Simulation summary

LiNbO3-type FeInO3 | r²SCAN | bulk modulus 181 GPa
KNa2NpCl6 [R3] | r2SCAN+rVV10 | site moments (Np) 3.69 μB
monoclinic ordered Hf0.5Zr0.5S2 [C2/m] | HSE06 | calculated least direct gap 1.86 eV | calculated band gap with spin-orbit coupling 1.65 eV | calculated least direct gap with spin-orbit coupling 1.80 eV
BaThNb4Si4C2 [P4/mmm] | r²SCAN | shear modulus 89 GPa | Young's modulus 219 GPa
YAt2Br [C2/m] | r2SCAN shifted to the HSE06 gap + spin-orbit coupling | calculated onset above band gap 0.36 eV | onset of direct absorption at 10 per μm 3.24 eV | direct absorption at 589 nm 0.00 per μm | efficiency of an ideal solar cell 0.5 μm thick by direct absorption 4.9 %
monoclinic MgSbO2Br [P21/m] | r2SCAN+rVV10 | mean Bader basin volume (Mg) 5.4 Å³ | mean Bader basin volume (Sb) 18.9 Å³ | mean Bader basin volume (O) 14.7 Å³ | mean Bader basin volume (Br) 33.4 Å³
monoclinic Ca2Bi2O2S3 [C2/m] | r²SCAN | nearest neighbours (Bi–O) 2.12 Å | nearest neighbours (Ca–O) 2.28 Å | nearest neighbours (Bi–S) 2.74 Å
P63/mmc Nb2AlC(0001) on Im-3m Nb(111) | r2SCAN+rVV10 | work of separation 4.06 J/m² | shortest distance across 2.58 Å | contact potential 0.910 eV
benitoite (BaTiSi3O9), (0001) face, outermost layer half a layer of BaTi, subsurface 3 O, from the bulk band edges | r²SCAN | surface ionization energy 3.97 eV
orthorhombic SrLa2Au3 intermetallic [Cmmm] | r²SCAN | shear modulus 20.5 GPa | Young's modulus 55.3 GPa | Poisson ratio 0.35 | density 9.78 g/cm³ | hydrostatic bulk modulus 60.6 GPa | universal anisotropy index 0.11
monoclinic K3Tm(PO4)2 [P21/m] | r²SCAN | elastic constant (C11) 94.0 GPa | elastic constant (C12) 20.6 GPa | elastic constant (C13) 32.7 GPa | elastic constant (C22) 135 GPa | elastic constant (C23) 45.5 GPa | elastic constant (C33) 160 GPa
orthorhombic HfNbN2 (hafnium niobium nitride) [Pmma] | SCAN | volume 11.1 Å³/atom
monoclinic Pd4BiAs (palladium bismuth arsenide) [C2/c] | r²SCAN | colour CIELAB (L*) 78 | colour CIELAB (a*) 1 | colour CIELAB (b*) 3 | colour CIELAB (C*) 3
orthorhombic BaSrMgBi2 intermetallic [Cmc21] | r2SCAN and r2SCAN+rVV10 | largest Pockels coefficient 2.08 pm/V | largest n3r 67.8 pm/V | largest n3r over the permittivity along the field 3.83 pm/V
tetragonal Cu2PS4 [I-42m] | r²SCAN | reflectance (450 nm) 20 % | reflectance (550 nm) 13 % | reflectance (633 nm) 15 % | reflectance (650 nm) 15 %
monoclinic AgBiBr4 (silver bismuth bromide) [P2/m] | HSE06 | calculated least direct gap 2.48 eV | calculated band gap with spin-orbit coupling 1.82 eV | calculated least direct gap with spin-orbit coupling 1.86 eV
hexagonal Zn7V3O12(SO4)(OH)3 [P63mc] | r²SCAN | field gradient Vzz (V) -3.80 ×10²¹ V/m² | field gradient's asymmetry (V) 0.60 | quadrupole coupling size (V) 4.78 MHz | highest NQR line (V) 0.984 MHz | field gradient Vzz (H) 4.09 ×10²¹ V/m² | field gradient's asymmetry (H) 0.00
cuprite Cu2O(110) with a B2 NdZn(110) overlayer | r2SCAN+rVV10 | shortest distance across 2.22 Å | interface dipole -0.67 eV
tetragonal CuMg2GaS4 (copper magnesium gallium sulfide) [I-4] | HSE06 | calculated band gap 2.98 eV
cubic Ba4Bi3ScO12 (barium bismuth scandium oxide) [Im-3m] | r²SCAN | states at the Fermi level per eV per atom of its element (Ba 5d) 0.001 | states at the Fermi level per eV per atom of its element (Bi 6s) 0.34 | states at the Fermi level per eV per atom of its element (Bi 6p) 0.050 | states at the Fermi level per eV per atom of its element (Sc 3d) 0.21 | states at the Fermi level per eV per atom of its element (O 2p) 0.19
tetragonal ZrMnPd14 intermetallic [P4/mmm] | r2SCAN + spin-orbit coupling | spin magnetisation 0.27 T
melt-quenched amorphous Si0.59Mg0.36Al0.05O1.62 | r2SCAN+rVV10 (remark: a learned potential made the glass) | density 2.627 g/cm³ | Young's modulus 86.851 GPa | mean coordination of the cations 4.312 | mean bond length 1.800 Å | formation energy -2.973 eV/atom
orthorhombic Pd8Bi2Sb (palladium bismuth antimonide) [Immm] | r²SCAN | states at Fermi level with spin-orbit coupling 0.41 per eV per atom
monoclinic C12H12I2N2Zn [C2/c] | r2SCAN+rVV10 | electron effective mass 14.00 m_e